Crystal & Space group & Theory & Result \\
\hline
YbMnO3 & P63cm & r2SCAN+U & mean Bader charge (Yb) 2.17 e; mean Bader charge (Mn) 1.79 e; mean Bader charge (O) -1.32 e \\
LaAg2Zn & Fm-3m & r²SCAN & mean Bader charge (La) 1.46 e; mean Bader charge (Ag) -0.67 e; mean Bader charge (Zn) -0.11 e \\
Eu₃Zn₂Sb₃O₁₄ & R-3m, no. 166 & r²SCAN & mean Bader charge (Eu) 2.12 e; mean Bader charge (Zn) 1.38 e; mean Bader charge (Sb) 3.10 e; mean Bader charge (O) -1.31 e \\
La₂Ir₄AgGe₃ & P-4m2, no. 115 & r²SCAN & mean Bader charge (La) 1.66 e; mean Bader charge (Ir) -1.00 e; mean Bader charge (Ag) -0.08 e; mean Bader charge (Ge) 0.26 e \\
Li₅GeP₃ & P2₁/c, no. 14 & r²SCAN & mean Bader charge (Li) 0.87 e; mean Bader charge (Ge) 0.64 e; mean Bader charge (P) -1.67 e \\
C₁₂H₁₅ClO₃ & P2₁, no. 4 & r2SCAN+rVV10 & mean Bader charge (C) 0.23 e; mean Bader charge (H) 0.08 e; mean Bader charge (O) -1.23 e; mean Bader charge (Cl) -0.24 e \\
Ba₂H₃Br & P-3m1, no. 164 & r²SCAN & mean Bader charge (Ba) 1.46 e; mean Bader charge (H) -0.70 e; mean Bader charge (Br) -0.81 e \\
Ni₅Cu₂SiB₂ & P4/mbm, no. 127 & r²SCAN & mean Bader charge (Ni) -0.11 e; mean Bader charge (Cu) 0.30 e; mean Bader charge (Si) 0.38 e; mean Bader charge (B) -0.22 e \\